Compound  Space group  Method  Result
VMnSi  P-62m  r²SCAN  vanadium 3d occupation number per atom 4.1; normalized first moment of the occupied V 3d projected density of states about EF -1.88 eV; manganese 3d occupation number per atom 5.9; normalized first moment of the occupied Mn 3d projected density of states about EF -2.39 eV; silicon 3p occupation number per atom 3.2; normalized first moment of the occupied Si 3p projected density of states about EF -3.84 eV
Ca2PtZn intermetallic  Amm2, No. 38  r²SCAN  platinum 5d occupation number per atom 9.5; normalized first moment of the occupied Pt 5d projected density of states about EF -3.08 eV; zinc 3d occupation number per atom 10; normalized first moment of the occupied Zn 3d projected density of states about EF -7.53 eV